Calculations on amorphous Ge24Si10Te66 with HSE06 hybrid DFT (remark: a learned potential made the glass) yield a calculated bandgap without tail states of 1.375 eV.

With r²SCAN+D3, we obtain for a-As₅₄Te₄₆ (remark: a learned potential made the glass) a calculated bandgap without tail states of 1.019 eV.